DFT results

With r2SCAN, we obtain for YbBi2O4Br (P4/mmm, no. 123) (remark: without LO-TO splitting) a highest-frequency Γ mode without LO–TO splitting of 546 cm⁻¹.
With r2SCAN+rVV10, we obtain for Ca6Ge2NS (P21/c) a shortest Ca–N distance of 2.40 Å, a shortest Ca–S distance of 2.72 Å and a shortest Ca–Ge distance of 3.03 Å.
With HSE06 with spin–orbit coupling, we obtain for AlP/Al0.375Ga0.625P on AlP(001) a CBM of the second layer relative to the first layer of 0.351 eV, a VBM of the first layer relative to the second layer of -0.398 eV, a calculated band gap Eg of the first layer of 2.250 eV and a calculated band gap Eg of the second layer of 2.203 eV.
Calculations on RbCuRhCl6 (C2, no. 5) with r2SCAN+rVV10 yield an E_hull of 54 meV atom⁻¹, a cohesive energy per atom of 3.24 eV per atom and a crystal density of 3.21 g/cm³.